DFT results

Calculations on CH₂ClF (#4) (at a pressure of 4 GPa) with rVV10 yield a lowest zone-centre optic mode frequency (negative when imaginary) of 96.30 cm-1.
With r²SCAN, we obtain for Hf₆C₂ON₃ (#12) a mean atoms-in-molecules (AIM) charge on Hf of 2.00 e, a mean atoms-in-molecules (AIM) charge on C of -2.30 e, a mean atoms-in-molecules (AIM) charge on O of -1.51 e and a mean atoms-in-molecules (AIM) charge on N of -1.97 e.
Calculations on LaOs₂B₂ (#70) with r²SCAN yield an interband ε2 at 0.5 eV of 31, an interband ε2 at 0.75 eV of 26, an interband ε2 at 1 eV of 19, an interband ε2 at 1.25 eV of 20, an interband ε2 at 1.5 eV of 19 and an interband ε2 at 2 eV of 23.
Calculations on Gd(OH)S (Pnma) with HSE yield a calculated smallest direct gap of 3.40 eV and a calculated band gap with SOC of 3.38 eV.
Calculations on FeCo₄ (#87) with HSE yield a cell volume per atom of 11.9 Å³/atom.
With r²SCAN, we obtain for Ta₄VRu₃ (#123) (remark: metallic, and in good metals electrons carry most of the heat) a K/G of 2.63, a longitudinal sound velocity of 5.22 km/s, a shear-wave speed cs of 2.62 km/s, a mean sound velocity vm of 2.94 km/s, a Debye temperature θD of 350 K and a minimum lattice thermal conductivity κ_min of 0.93 W/(m K).
With r²SCAN, we obtain for TaNb (#221) a bandwidth of hyperbolic dispersion of 0.00 eV, a metric chroma (C*) of 6, a CIELAB L* of 72, an a* value of 5, a CIE 1976 colour parameter b* of -4 and a minimum ħω_p over polarizations of 8.99 eV.
Calculations on CaYAuSe₃ (#62) with r²SCAN yield a Vzz(Ca) of 1.49 ×10²¹ V/m², an asymmetry parameter η of the Ca EFG tensor of 0.76, an abs(CQ) for Ca of 1.47 MHz, a frequency of the uppermost Ca NQR line of 0.295 MHz, a Vzz(Y) of -1.08 ×10²¹ V/m² and an asymmetry parameter η of the Y EFG tensor of 0.97.
With GGA-PBEsol, we obtain for YLaO3 (R32) (remark: without LO-TO splitting) a highest Γ-point phonon frequency of 541 cm-1.
Calculations on La₃O₂F₅ (#62) with r²SCAN yield a 5d-projected electron count per La site in the occupied bands of 1.0, a mean energy of the filled lanthanum 5d states measured from the valence band edge of -2.52 eV, a 4f-projected electron count per La site in the occupied bands of 0.2, a mean energy of the filled lanthanum 4f states measured from the valence band edge of -1.63 eV, a 2p-projected electron count per O site in the occupied bands of 4.7 and a mean energy of the filled oxygen 2p states measured from the valence band edge of -0.74 eV.
Calculations on Rb₃ScTa₂O₈ (#164) with HSE yield a calculated smallest direct gap of 6.02 eV, a calculated band gap with SOC of 5.85 eV and a calculated smallest same-k valence-to-conduction gap with SOC of 5.95 eV.
Calculations on MgB₄ (#62) with AM05 yield an enthalpy of formation of -0.12 eV atom⁻¹. In the lab, it shows a formation enthalpy of -105.1 kJ/mol (298 K).
With HSE, we obtain for As substituting for Si (site 2 of 3) in La2TiIr3Si4 (C222) (1 in 12) a substitution energy of 0.30 eV.
Calculations on ScGa₁₁Ge₆O₃₀ (#1) with OFR2 (remark: doubtful: it includes the strain energy of another functional's geometry) yield a ΔE_mix vs. C2/c Sc₂GeO₅ and C2/c Ga₂GeO₅ of 7.573 meV/atom.
With HSE, we obtain for delafossite CuInO₂ (#166) a calculated electronic band gap of 1.69 eV.
With Boltzmann equation in r2SCAN, we obtain for Sr₂ZnN₂ (#139) a ratio of coherence conductivity κc to total lattice thermal conductivity κL at 300 K (BTE with the r2SCAN functional) of 2.59 %, a lattice thermal conductivity anisotropy ratio κ_max/κ_min at 300 K (BTE, r2SCAN) of 1.22, a lattice thermal conductivity along the least conductive direction at 300 K (r2SCAN) of 6.69 W/(m K), a mean relative phonon linewidth at 300 K (BTE, r2SCAN) of 2.15 % and a direction-averaged lattice contribution to the thermal conductivity at 300 K from Boltzmann transport theory at the r2SCAN level of 7.18 W/(m K).
With r2SCAN+rVV10, we obtain for a (1 0 1̄)-oriented LaBiIn₂Se₄ surface (#10) (outermost layer half a layer of BiIn, subsurface Se) an isotropic part of the surface stress tensor (positive for tension) of -0.1 N/m.
Calculations on Sc₅Pd₆Cu (#71) with r²SCAN yield a density of electronic states at εF of 0.60 per eV per atom.
Calculations on GaHTe (Cm) with r2SCAN+rVV10 yield a H–H nearest-neighbor distance of 0.75 Å, a Ga–Ga nearest-neighbor distance of 2.42 Å and a closest Ga–Te contact distance of 2.67 Å.
With r²SCAN, we obtain for YPdAs (#194) a ratio of absorption cross-section to particle volume for a small sphere suspended in water at wavelengths of 400 to 700 nm of 15 μm²/μm³ and a ratio of absorption cross-section to particle volume for a small sphere suspended in water at wavelengths of 700 to 1350 nm of 2.7 μm²/μm³.
Calculations on a (101) slab of Hf₃Ru₂Pd (film thickness ~12 Å, {310}-oriented with respect to the parent cubic axes, Os in place of the outermost Ru) with r²SCAN yield a DOS near EF (about ±0.2 eV) of 0.628 states/eV per atom.
Calculations on a lanthanum aluminate (101̄1) (R3̄c)/germanium dioxide (101) (P4₂/mnm) heterostructure with r2SCAN+rVV10 with HSE06 band edges yield a valence band step from GeO₂ to LaAlO₃ of -1.67 eV and a conduction band step from GeO₂ to LaAlO₃ of -0.18 eV.
With GGA-PBEsol, we obtain for GaAlP₂ (#156) (ε_biax = -2% in the (0001) plane) a lowest zone-centre optic mode frequency (negative when imaginary) of 85.21 cm-1, a relative permittivity εr (electronic contribution, averaged over directions) of 9.394 and a static refractive index n(0) averaged over directions of 3.065.
With PBEsol+DMFT, we obtain for AgVI₄ (#5) a largest persistent d-electron local moment in the paramagnet of 2.098 μB and a largest instantaneous d-shell moment m_inst of 2.357 μB.